- BiHfSc (I4/mmm): DFT-r2SCAN energy above the convex hull 107 meV atom⁻¹, cohesive energy E_c 4.68 eV/atom, DOS at the Fermi level 0.95 per eV per atom, bare electronic specific heat coefficient γ 6.72 mJ/(mol K²), ρ 10.03 g/cm^3, formation energy E_f calculated with spin–orbit coupling (SOC) -0.425 eV/atom